{"compound": "(001)-oriented orthorhombic Ca3AsN surface", "system": "terminated by 2 Ca, with Ca beneath, from the bulk band edges", "method": "HSE", "CBM depth below vacuum [eV]": 0.43}